Calculated properties

| Formula | Symmetry | Functional | Result |
|---|---|---|---|
| tetragonal Co2Si2Y | I4/mmm | DFT-r2SCAN | shear modulus of elasticity 109 GPa; transverse contraction ratio 0.22; D_calc 6.05 g/cm³; bulk modulus −V(∂P/∂V) 157 GPa; universal elastic anisotropy index 0.19; Pugh's ratio B/G 1.44 |
| orthorhombic CsFeO2 | Pna21 | r2SCAN+U | shear modulus of elasticity 18 GPa; tensile modulus 47 GPa |
| hexagonal CaIn2 | P63/mmc | DFT-r2SCAN | shear modulus of elasticity 34 GPa; tensile modulus 81 GPa |
| tetragonal LaHO (lanthanum oxyhydride) | P4/nmm | r2SCAN+rVV10 | shear modulus of elasticity 54 GPa; tensile modulus 139 GPa |
| tetragonal Au4GaLa2Si3 | P-4m2 | DFT-r2SCAN | shear modulus of elasticity 45.3 GPa; tensile modulus 120 GPa; transverse contraction ratio 0.32; D_calc 10.2 g/cm³; bulk modulus −V(∂P/∂V) 112 GPa; universal elastic anisotropy index 0.55 |
| Sc4PtC2 | Cmcm | DFT-r2SCAN | shear modulus of elasticity 55.3 GPa; tensile modulus 145 GPa; transverse contraction ratio 0.31; D_calc 5.86 g/cm³; bulk modulus −V(∂P/∂V) 126 GPa; universal elastic anisotropy index 0.32 |
| hexagonal BCSc | P63/mmc | DFT-r2SCAN | shear modulus of elasticity 225 GPa; tensile modulus 510 GPa; transverse contraction ratio 0.13; D_calc 4.20 g/cm³; bulk modulus −V(∂P/∂V) 226 GPa; universal elastic anisotropy index 0.43 |
| rhombohedral Mo4Ti | R-3m | DFT-r2SCAN | shear modulus of elasticity 100 GPa; tensile modulus 262 GPa |
| Na2TeBr6 | R-3 | r2SCAN+rVV10 | shear modulus of elasticity 7.6 GPa; tensile modulus 19.3 GPa; transverse contraction ratio 0.27; D_calc 3.94 g/cm³; bulk modulus −V(∂P/∂V) 13.3 GPa; universal elastic anisotropy index 0.82 |
| C10H11CrNO2 | P21/m | r2SCAN+rVV10 | shear modulus of elasticity 5.4 GPa; tensile modulus 14.1 GPa; transverse contraction ratio 0.31; D_calc 1.56 g/cm³; bulk modulus −V(∂P/∂V) 12.3 GPa; universal elastic anisotropy index 0.61 |
| orthorhombic GeNTi3 | Cmcm | DFT-r2SCAN | shear modulus of elasticity 107 GPa; tensile modulus 267 GPa |
| Sr2Cu3AgP4 | P-4m2 | DFT-r2SCAN | shear modulus of elasticity 37.0 GPa; tensile modulus 97.6 GPa; transverse contraction ratio 0.32; D_calc 5.63 g/cm³; bulk modulus −V(∂P/∂V) 89.5 GPa; universal elastic anisotropy index 0.48 |